DFT results

DFT (r2SCAN) run on ThCs3F7 (space group Cm, monoclinic) finished: Bader volume averaged over Cs sites = 36.7 Å3, Bader volume averaged over Th sites = 18.0 Å3, Bader volume averaged over F sites = 17.7 Å3
DFT (r2SCAN) run on Ga4Ag6Ca (space group P-6m2, hexagonal) finished: Bader volume averaged over Ca sites = 15.4 Å3, Bader volume averaged over Ag sites = 20.3 Å3, Bader volume averaged over Ga sites = 17.1 Å3
DFT (r2SCAN) run on Ni5CeSi2 (space group Immm, orthorhombic) finished: Bader volume averaged over Ce sites = 18.6 Å3, Bader volume averaged over Ni sites = 13.0 Å3, Bader volume averaged over Si sites = 12.2 Å3
DFT (r2SCAN) run on In6YLa (space group P-6m2, hexagonal) finished: Bader volume averaged over La sites = 24.1 Å3, Bader volume averaged over Y sites = 18.5 Å3, Bader volume averaged over In sites = 27.5 Å3
r2SCAN+rVV10 run on UInCsTe3 (space group P21/m, monoclinic) finished: Bader volume averaged over Cs sites = 39.6 Å3, Bader volume averaged over In sites = 27.0 Å3, Bader volume averaged over U sites = 23.3 Å3, Bader volume averaged over Te sites = 48.4 Å3
r2SCAN+rVV10 run on C5H9BCl3CuNO3 (space group Cc, monoclinic) finished: Bader volume averaged over Cl sites = 28.9 Å3
r2SCAN+rVV10 run on C3H4N2O2 (space group C2/c, monoclinic) finished: Bader volume averaged over C sites = 5.5 Å3, Bader volume averaged over H sites = 3.9 Å3, Bader volume averaged over O sites = 16.9 Å3, Bader volume averaged over N sites = 13.4 Å3
r2SCAN+rVV10 run on PdBa6Sb2 (space group P-62m, hexagonal) finished: Bader volume averaged over Ba sites = 33.6 Å3, Bader volume averaged over Pd sites = 48.4 Å3, Bader volume averaged over Sb sites = 53.8 Å3
DFT (r2SCAN) run on InYGe (space group Cmcm, orthorhombic) finished: Bader volume averaged over Y sites = 16.9 Å3, Bader volume averaged over In sites = 24.3 Å3, Bader volume averaged over Ge sites = 27.8 Å3
DFT (r2SCAN) run on Al2GaAu8 (space group C2/m, monoclinic) finished: Bader volume averaged over Au sites = 20.6 Å3, Bader volume averaged over Ga sites = 13.1 Å3, Bader volume averaged over Al sites = 6.2 Å3
r2SCAN+U run on FeTiNbO6 (space group P42nm) finished: Bader volume averaged over Fe sites = 7.6 Å3, Bader volume averaged over Ti sites = 6.8 Å3, Bader volume averaged over Nb sites = 8.9 Å3, Bader volume averaged over O sites = 12.5 Å3
DFT (r2SCAN) run on Fe2SiP (space group Pmc21, orthorhombic) finished: Bader volume averaged over Fe sites = 10.5 Å3, Bader volume averaged over Si sites = 11.5 Å3, Bader volume averaged over P sites = 14.1 Å3
r2SCAN+rVV10 run on C9H14N4O (space group P-1, triclinic) finished: Bader volume averaged over C sites = 7.2 Å3, Bader volume averaged over H sites = 5.8 Å3, Bader volume averaged over O sites = 13.2 Å3, Bader volume averaged over N sites = 14.6 Å3
DFT (r2SCAN) run on CrMn2Fe6 (space group C2/m) finished: Bader volume averaged over Cr sites = 11.9 Å3, Bader volume averaged over Mn sites = 11.9 Å3, Bader volume averaged over Fe sites = 12.5 Å3
r2SCAN+rVV10 run on C20H22CuO4 (space group P-1, triclinic) finished: Bader volume averaged over Cu sites = 11.8 Å3, Bader volume averaged over H sites = 6.8 Å3, Bader volume averaged over C sites = 9.6 Å3, Bader volume averaged over O sites = 14.9 Å3
DFT (r2SCAN) run on strontium diarsenate (space group C2/m, monoclinic) finished: Bader volume averaged over Sr sites = 18.0 Å3, Bader volume averaged over As sites = 7.8 Å3, Bader volume averaged over O sites = 18.1 Å3
r2SCAN+rVV10 run on Ba2OSe (space group Cmc21, orthorhombic) finished: Bader volume averaged over Ba sites = 30.2 Å3, Bader volume averaged over O sites = 22.5 Å3, Bader volume averaged over Se sites = 44.2 Å3
DFT (r2SCAN) run on Ag2Pt3Pd3 (space group C2/m, monoclinic) finished: Bader volume averaged over Pd sites = 14.9 Å3, Bader volume averaged over Pt sites = 17.0 Å3, Bader volume averaged over Ag sites = 14.5 Å3
DFT (r2SCAN) run on Cu2PtY8 (space group C2/m, monoclinic) finished: Bader volume averaged over Y sites = 21.6 Å3, Bader volume averaged over Pt sites = 44.1 Å3, Bader volume averaged over Cu sites = 35.3 Å3
DFT (r2SCAN) run on VTi5S10 (space group P-1, triclinic) finished: Bader volume averaged over Ti sites = 8.9 Å3, Bader volume averaged over V sites = 10.3 Å3, Bader volume averaged over S sites = 24.1 Å3
r2SCAN+U run on CaScCr2O8 (space group I-4m2) finished: Bader volume averaged over Ca sites = 10.7 Å3, Bader volume averaged over Sc sites = 8.7 Å3, Bader volume averaged over Cr sites = 7.2 Å3, Bader volume averaged over O sites = 14.3 Å3
DFT (r2SCAN) run on CoYC2 (space group Cmcm, orthorhombic) finished: Bader volume averaged over Y sites = 13.5 Å3, Bader volume averaged over Co sites = 11.7 Å3, Bader volume averaged over C sites = 10.3 Å3
DFT (r2SCAN) run on Sn3Ir2NiSc3 (space group P-62m, hexagonal) finished: Bader volume averaged over Sc sites = 10.6 Å3, Bader volume averaged over Ni sites = 15.6 Å3, Bader volume averaged over Ir sites = 25.7 Å3, Bader volume averaged over Sn sites = 21.4 Å3
DFT (r2SCAN) run on Ir2MoGe3 (space group Pmc21, orthorhombic) finished: Bader volume averaged over Mo sites = 15.0 Å3, Bader volume averaged over Ir sites = 18.5 Å3, Bader volume averaged over Ge sites = 14.0 Å3
r2SCAN+rVV10 run on FrAgPS3 (space group C2/m) finished: Bader volume averaged over Fr sites = 40.7 Å3, Bader volume averaged over Ag sites = 27.9 Å3, Bader volume averaged over P sites = 10.8 Å3, Bader volume averaged over S sites = 30.8 Å3
r2SCAN+U run on CrAgLi4Cl8 (space group Cmmm, orthorhombic) finished: Bader volume averaged over Li sites = 3.8 Å3, Bader volume averaged over Ag sites = 18.8 Å3, Bader volume averaged over Cr sites = 9.1 Å3, Bader volume averaged over Cl sites = 29.2 Å3
r2SCAN+U run on Bi12MnO20 (space group C2) finished: Bader volume averaged over Bi sites = 19.9 Å3, Bader volume averaged over Mn sites = 8.5 Å3, Bader volume averaged over O sites = 14.2 Å3
DFT (r2SCAN) run on Ag3In8Ga (space group Pm-3m) finished: Bader volume averaged over Ag sites = 22.7 Å3, Bader volume averaged over In sites = 25.2 Å3, Bader volume averaged over Ga sites = 21.6 Å3
DFT (r2SCAN) run on Al3Nb5 (space group I4/mcm, tetragonal) finished: Bader volume averaged over Nb sites = 18.2 Å3
r2SCAN+rVV10 run on Sr3NaBr7 (space group Cmcm, orthorhombic) finished: Bader volume averaged over Na sites = 9.8 Å3, Bader volume averaged over Sr sites = 20.0 Å3, Bader volume averaged over Br sites = 41.3 Å3
r2SCAN+U+rVV10 run on In2MnTl2Cl6 (space group C2/m, monoclinic) finished: Bader volume averaged over Tl sites = 32.3 Å3, Bader volume averaged over Mn sites = 11.4 Å3, Bader volume averaged over In sites = 29.2 Å3, Bader volume averaged over Cl sites = 30.4 Å3
r2SCAN+rVV10 run on Al2GeBr8 (space group C2/m, monoclinic) finished: Bader volume averaged over Al sites = 5.3 Å3, Bader volume averaged over Ge sites = 17.9 Å3, Bader volume averaged over Br sites = 39.6 Å3